{"compound": "SrHgIn2Ge", "space_group": "I4mm", "method": "r²SCAN", "volume of the unit cell (Z = 2) [Å³]": 265.8, "volume per atom [Å³]": 26.58}
{"compound": "Sc2As", "space_group": "P4/nmm", "method": "mBEEF", "volume of the unit cell (6 atoms) [Å³]": 119.7}
{"compound": "UGeO4", "space_group": "I41/amd", "method": "PBEsol", "volume of the unit cell [Å³]": 322.9, "number of formula units Z": 4}
{"compound": "GeSb3", "space_group": "R-3m", "method": "PBEsol", "volume of the unit cell (hexagonal axes, 24 atoms) [Å³]": 653.3, "volume per atom [Å³]": 27.22}
{"compound": "Cs2HfF4Br2", "space_group": "C2/m", "method": "PBEsol", "volume of the unit cell (18 atoms) [Å³]": 498.5, "volume per atom [Å³]": 27.69}
{"compound": "C4H6O2S2", "space_group": "P-1", "method": "r2SCAN+D3(BJ)", "volume of the unit cell [Å³]": 292.7, "number of atoms in the cell": 28}
{"compound": "GdRhH6", "space_group": "R-3m", "method": "HSE06", "volume of the unit cell (hexagonal axes, Z = 3) [Å³]": 200.9}
{"compound": "PtAl7", "space_group": "Pmmm", "method": "PBEsol", "volume of the unit cell (Z = 1) [Å³]": 124.0}
{"compound": "UReB2", "space_group": "Pnma", "method": "r²SCAN", "volume of the unit cell (16 atoms) [Å³]": 200.8}
{"compound": "RbAlS2", "space_group": "Ama2", "method": "LDA", "volume of the unit cell [Å³]": 465.2, "number of atoms in the cell": 16}
{"compound": "Pb7Bi3O2", "space_group": "I4/mmm", "method": "HSE03", "volume of the unit cell (24 atoms) [Å³]": 679.0}
{"compound": "FeRu5Al6", "space_group": "Immm", "method": "r²SCAN", "volume of the unit cell [Å³]": 319.2, "number of formula units Z": 2}
{"compound": "Ba3SiN3", "space_group": "R-3", "method": "HSE06", "volume of the unit cell (hexagonal axes) [Å³]": 931.1, "number of formula units Z": 6}
{"compound": "AgZnBiO4", "space_group": "I-4", "method": "r²SCAN", "volume of the unit cell (Z = 2) [Å³]": 229.2}
{"compound": "Mg3BeAs2O", "space_group": "P4/mmm", "method": "TPSS", "volume of the unit cell (Z = 1) [Å³]": 132.4}
{"compound": "ScNbNi4Al2", "space_group": "P-6m2", "method": "PBEsol", "volume of the unit cell (8 atoms) [Å³]": 109.6}
{"compound": "TiO", "space_group": "P-62m", "method": "SevenNet-l3i5 (machine-learned potential)", "volume of the unit cell (Z = 3) [Å³]": 62.92}
{"compound": "Ni3PdO4", "space_group": "R-3m", "method": "r2SCAN+U", "volume of the unit cell (hexagonal axes) [Å³]": 233.5, "number of formula units Z": 3}
{"compound": "Li15MnPO7", "space_group": "P1", "method": "r²SCAN", "volume of the unit cell (Z = 1) [Å³]": 240.0}
{"compound": "half-Heusler ScPdSb", "space_group": "F-43m", "method": "LDA", "volume of the unit cell [Å³]": 241.7, "number of formula units Z": 4, "volume per atom [Å³]": 20.14}
{"compound": "RhPd4Zn5", "space_group": "P4/mmm", "method": "r²SCAN", "volume of the unit cell (Z = 1) [Å³]": 137.7}
{"compound": "HfS", "space_group": "P63/mmc", "method": "HSE06", "volume of the unit cell (Z = 2) [Å³]": 67.37}
{"compound": "LiB4", "space_group": "Cmmm", "method": "r²SCAN", "volume of the unit cell (80 atoms) [Å³]": 743.2}
{"compound": "CaFe3O5", "space_group": "Cmcm", "method": "r2SCAN+U", "volume of the unit cell (Z = 4) [Å³]": 385.6, "volume per atom [Å³]": 10.71}